Calculated properties

- orthorhombic molybdenum phosphide (MoP) in Cmcm: HISS volume of the conventional unit cell 108.0 Å³, number of formula units Z 4, volume per atom 13.50 Å³
- K3TaO8 in I-42m: GGA-PBEsol volume of the conventional unit cell 359.7 Å³, number of formula units Z 2
- orthorhombic MgSbAs in Pna2_1: r²SCAN volume of the conventional unit cell 372.1 Å³, number of formula units Z 4
- tetragonal LaCoGe3 in I4mm: LDA volume of the conventional unit cell 178.0 Å³, number of atoms in the cell 10
- rhombohedral CdHg3Te4 in R3m: r²SCAN volume of the conventional unit cell (hexagonal axes) 851.0 Å³, number of formula units Z 3, volume per atom 35.46 Å³
- orthorhombic Ca4N2S in Pnma: r²SCAN volume of the conventional unit cell (Z = 4) 520.0 Å³
- Pd2Al in Cmc21: PET-MAD-S 1.6 (machine-learned potential) volume of the conventional unit cell (12 atoms) 180.1 Å³, volume per atom 15.01 Å³
- orthorhombic NbWTa2Te8 in Pmm2: r2SCAN+rVV10 volume of the conventional unit cell 325.1 Å³, number of formula units Z 1
- orthorhombic Mg6SiGe2 in Immm: GGA-PBEsol volume of the conventional unit cell 383.7 Å³, number of formula units Z 2
- monoclinic Ni3Sn2Bi2 in Cm: GGA-PBE volume of the conventional unit cell 279.2 Å³, number of atoms in the cell 14
- cubic LaPd3B in Pm-3m: GGA-PBE volume of the conventional unit cell 86.06 Å³, number of atoms in the cell 5, volume per atom 17.21 Å³
- trigonal CdMgS2 in P3m1: GGA-PBEsol volume of the conventional unit cell 189.3 Å³, number of formula units Z 2